Calculated properties

When Mg3Pd2CuIn3 (space group P-62m) is calculated with DFT-r2SCAN, the perceptual lightness L* is 83, the CIELAB a* is 4, the colour coordinate b* is -1 and the C*_ab is 4. When ordered Si0.5Ge0.5 (space group Imm2) is calculated with PET-OMAD-S (machine-learned potential), the isotropic average of the lattice thermal conductivity tensor at room temperature is 46.04 W/(m·K) and the mean κ_lat of the monoisotopic crystal at room temperature is 51.96 W/(m·K). We ran r2SCAN+rVV10 on Al (111) [Fm-3m] on top of Pd3Sn (111) [Pm-3m] and found that its W_sep is 3.28 J m⁻², its shortest interfacial contact distance is 2.57 angstrom and its work function difference (Al minus Pd3Sn) is -0.600 eV. We ran DFT-r2SCAN on Ag2CoCr2S6 (space group C2/m) and found that its C46 is 0.7 GPa. We ran r2SCAN+rVV10 shifted to the HSE06 gap on RbKSn2As2 (space group P3m1) and found that its calculated absorption onset energy minus bandgap is 0.28 eV, its energy at which direct absorption first reaches 10 per micrometre is 2.18 eV, its α at 589 nm (direct transitions only) is 9.1 per μm and its ideal PCE at 0.5 μm absorber thickness (direct transitions only) is 21.7 %. We ran r2SCAN with HSE06 band edges on substitutional F on the O site (F_O) in Na2HgO2 (space group I4/mmm) (defect formation energy minimized over growth conditions) and found that its defect formation enthalpy with the Fermi energy at midgap is 1.53 eV. We ran HISS on Li3TaSe2Te2 (space group Cmm2) and found that its bulk modulus B_0 is 9 GPa. When ZrNi5Zn7 (space group Imm2) is calculated with DFT-r2SCAN, the ω_p is 3.48 eV, the r.m.s. Fermi speed is 3.32 ×10⁵ m/s, the bulk resistivity × electron mean free path is 14.7 ×10⁻¹⁶ Ω m², the ħω_p,min is 2.69 eV, the ω_p,max is 4.33 eV and the ρ_0λ along the best axis is 10.5 ×10⁻¹⁶ Ω m². We ran DFT-r2SCAN on sodalite-type Sr4Al6O12Se (remark: signs depend on the cell's orientation) and found that its ionic Pockels tensor component r41^ion is 0.59 pm/V. When TiAgIn2 (space group P4/mmm) is calculated with DFT-r2SCAN, the main component V_zz of the EFG tensor at Ti is 4.18 ×10²¹ V/m², the Ti quadrupolar asymmetry parameter η_Q is 0.12, the absolute value of eQV_zz/h at the titanium nucleus is 25.0 MHz, the frequency of the uppermost Ti NQR line is 5.35 MHz, the main component V_zz of the EFG tensor at Ag is 1.40 ×10²¹ V/m² and the Ag quadrupolar asymmetry parameter η_Q is 0.07. When YTiOsO6 (space group P312) is calculated with DFT-HSE06, the V/N is 12.2 Å³ per atom. When Sc2Co3Ga (space group P63/mmc) is calculated with RPBE (remark: −1.66 eV on another face), the RPBE adsorption energy of N is -1.36 eV. We ran DFT-HSE06 on Y3PSb2 (space group I4/mmm) and found that its ΔE_f is -1.50 eV/atom. We ran DFT-HSE06 on F on O's site next to N on O's site in ZrSiO4 (space group I41/amd) and found that its binding energy (> 0 is attractive) for F_O^{+1} + N_O^{+1} -> (F_O–N_O)^{+2} is -0.11 eV, its binding energy (> 0 is attractive) for F_O^{+1} + N_O^{0} -> (F_O–N_O)^{+1} is 0.22 eV and its binding energy (> 0 is attractive) for F_O^{+1} + N_O^{-1} -> (F_O–N_O)^{0} is 0.61 eV. We ran DFT-HSE06 on SrAs2O6 (space group P-31m) and found that its calculated band gap is 5.60 eV. We ran DFT-r2SCAN on ZnWO4 (space group P2/c) and found that its u_rms(Zn) along a at 298 K is 0.082 angstrom, its root-mean-square displacement of zinc atoms along b at 298 K is 0.096 angstrom and its u_rms(W) along a at 298 K is 0.071 angstrom. We ran DFT-r2SCAN on tetragonal CaTiO3 (space group I4/mcm) (-3% isotropic strain within the (001) plane) and found that its a is 5.211 angstrom, its cell parameter along the c axis is 7.955 angstrom, its crystal density is 4.179 g/cm3, its average nearest-neighbor distance ⟨d_NN⟩ is 2.023 angstrom, its shortest Ti–neighbor distance in the first coordination shell is 1.906 angstrom and its d_max from Ti to its first coordination shell is 1.989 angstrom. Experimentally, unstrained CaTiO3 (perovskite, Pnma) has a density of 4 g/cm³ (specific gravity). Experimentally, unstrained CaTiO3 (tetragonal, I4/mcm) has a = 5.498, c = 7.783 Å (high-temperature phase, between 1498 and 1634 K). We ran DFT-r2SCAN on Ba3CaRhO6 (space group R-3c) and found that its ΔE_f is -2.52 eV/atom. We ran DFT-r2SCAN on ZrNi8Au3 (space group R3m) and found that its main component V_zz of the EFG tensor at Zr is 0.02 ×10²¹ V/m². When As at an interstitial site (As_i) in anatase TiO2 (space group I4_1/amd) is calculated with r2SCAN with HSE06 band edges (remark: further charges may be stable), the (+3/+5) transition level above the valence band is 2.90 eV. We ran DFT-r2SCAN on MgAg2In (100) (space group Fm-3m) (terminated by a half layer of Ag over MgIn) and found that its specific surface energy is 0.96 J m⁻². We ran DFT-r2SCAN on half-Heusler VRuSb and found that its E_above_hull is 14 meV/atom, its cohesive energy is 4.82 eV/atom, its crystal density is 8.39 g/cm3 and its formation energy with SOC is -0.313 eV/atom. When antifluorite Be2B (space group Fm-3m) is calculated with B3LYP, the c33 is 240 GPa, the c44 is 135 GPa and the c66 is 135 GPa. When BaCaZnSb2 (space group Cmc2_1) is calculated with HSE06 + SOC, the undoped a-axis Seebeck coefficient at room temperature is -438 uV/K, the undoped a-axis Seebeck coefficient at 600 K is -265 uV/K, the undoped a-axis Seebeck coefficient at 900 K is -206 uV/K, the intrinsic Seebeck coefficient along the b axis at 600 K is 79 uV/K and the intrinsic Seebeck coefficient along the b axis at 900 K is 68 uV/K.